DFT results

weberite-type Ag₂NiCrF₇ (Imma) was studied in r2SCAN+U shifted to the HSE06 gap, where its index of refraction along a at a wavelength of 589 nm equals 1.64, its index of refraction for b-polarized light (589 nm) equals 1.66 and its refractive index for 589 nm light polarised parallel to the c-axis equals 1.66.

Within r2SCAN, ordered Ga₁.₅Al₀.₅O₃ (R3̄) is found to have a u_rms,∥c(Ga, 298 K) of 0.060 Å, an rms displacement of Ga perpendicular to c at 298 K of 0.057 Å, a u_rms,∥c(Al, 298 K) of 0.061 Å, an rms displacement of Al perpendicular to c at 298 K of 0.058 Å, a u_rms,∥c(O, 298 K) of 0.066 Å and an rms displacement of O perpendicular to c at 298 K of 0.061 Å.

Within r2SCAN, CmHf₆N₉ (R3̄) is found to have a max. atomic moment of 6.53 μB, a J_s of 0.00 T and an energy change from FM to the most stable non-FM ordering of -1 meV per magnetic atom.

Within r2SCAN, HfNb₃Al₂C₂ (P3m1) is found to have a color coordinate L* of 73, an a* of 2, a b* (CIELAB color) of -1 and a metric chroma C*_ab of 3.

Zr₇Co₃ (P6₃mc) was studied in r2SCAN, where its resistivity–mean free path product along the worst axis equals 30.1 ×10⁻¹⁶ Ω m².

Ca₂AlSi (Amm2) (lattice parameters set to Ca₂GaSi values) was studied in r2SCAN, where its electronic density of states near the Fermi level (within about 0.2 eV) equals 0.297 states/eV per atom, its average v_F equals 4.429 10⁵ m/s, its direction-averaged Drude plasma frequency equals 2.587 eV and its direction-averaged resistivity scaling figure of merit (ρ_0λ) equals 36.10 10⁻¹⁶ Ω m².

Free carriers (electrons) in LaPdScSe₃ (P2₁/m) was studied in r2SCAN + SOC (remark: The undoped crystal's own electrons and holes change the coefficient by 10 μV/K or more up to 10²⁰ per cm³ at 300 K, up to 10²⁰ at 600 K and up to 10²⁰ at 900 K, and the second set's often at heavier doping and lower temperature too. Those values hang on the overlap, and on giving electrons and holes the same relaxation time. r2SCAN can close a real gap. HSE06 gives these bands a gap of 0.21 eV), where its maximum PF/τ at 300 K equals 3.2 ×10¹⁰ W/(m K² s), its maximum PF/τ at 600 K equals 8.0 ×10¹⁰ W/(m K² s) and its maximum PF/τ at 900 K equals 16 ×10¹⁰ W/(m K² s).

ordered TiGe₀.₅Si₀.₅ (P2₁/m) was studied in r2SCAN, where its elastic constant C11 equals 296 GPa, its elastic constant C12 equals 76.7 GPa, its elastic constant C13 equals 80.7 GPa, its elastic constant C22 equals 263 GPa, its elastic constant C23 equals 111 GPa and its elastic constant C33 equals 217 GPa.

Within HSE06 + SOC, electrons in ζ-V2O5 (C2/m) is found to have a thermoelectric power at 600 K and a carrier density of 1e+18 cm⁻³ of -681 μV K⁻¹, a thermoelectric power at 600 K and a carrier density of 1e+19 cm⁻³ of -483 μV K⁻¹, a thermoelectric power at 600 K and a carrier density of 1e+20 cm⁻³ of -284 μV K⁻¹ and a thermoelectric power at 600 K and a carrier density of 1e+21 cm⁻³ of -83 μV K⁻¹.

Within r2SCAN + SOC, free carriers (electrons) in Ca₂Sb (I4/mmm) (remark: The undoped crystal's own electrons and holes change the coefficient by 10 μV/K or more up to 10¹⁹ per cm³ at 300 K, up to 10²⁰ at 600 K and up to 10²⁰ at 900 K, and the second set's often at heavier doping and lower temperature too. Those values hang on the gap, and on giving electrons and holes the same relaxation time. r2SCAN usually makes a gap too narrow. HSE06 gives these bands a gap of 0.43 eV) is found to have a maximum PF/τ at 300 K of 6.4 ×10¹⁰ W/(m K² s), a maximum PF/τ at 600 K of 11 ×10¹⁰ W/(m K² s) and a maximum PF/τ at 900 K of 21 ×10¹⁰ W/(m K² s).

CaYSi4 (Immm) was studied in r2SCAN, where its resistivity–mean free path product along the worst axis equals 25.7 ×10⁻¹⁶ Ω m².

Within r2SCAN+U, Mg₃₀FeVO₃₂ (P4/mmm) is found to have an energy above the ground-state hull of 15 meV atom⁻¹ and a mass density of 3.74 g cm⁻³.

the Sc₂O(001) surface (I4₁/amd) (12.0 Å thick film) was studied in vdW-DF-cx (remark: doubtful: it includes the strain energy of another functional's geometry), where its surface energy γ equals 1.5 J/m².

Al₂In₂AsBi₃ (Pmm2) was studied in N12, where its enthalpy of mixing ΔH_mix from the Pmm2 end members Al₄AsBi₃ and In₄AsBi₃ equals 7.856 meV atom⁻¹.

ZnNiAs₂O₇ (P2₁/c) was studied in r2SCAN+U, where its nearest-neighbour As–O distance equals 1.65 Å, its nearest-neighbour Ni–O distance equals 1.97 Å and its nearest-neighbour Zn–O distance equals 2.03 Å.

Within r2SCAN, Sc₄IrAg (F4̄3m) is found to have a Sc 3d projected DOS at the Fermi level (states/eV per Sc atom) of 1.09, an Ir 5d projected DOS at the Fermi level (states/eV per Ir atom) of 0.19 and an Ag 4d projected DOS at the Fermi level (states/eV per Ag atom) of 0.038.